Calculated properties

compound, space group, case, functional, Seebeck coefficient S at room temperature and doping concentration 1e+18 cm⁻³ [μV/K], Seebeck coefficient S at room temperature and doping concentration 1e+19 cm⁻³ [μV/K], Seebeck coefficient S at room temperature and doping concentration 1e+20 cm⁻³ [μV/K], Seebeck coefficient S at room temperature and doping concentration 1e+21 cm⁻³ [μV/K]
Sr4GaTaO8, "Cmmm, No. 65", conduction-band electrons, r2SCAN with spin–orbit coupling, -550, -353, -170, -68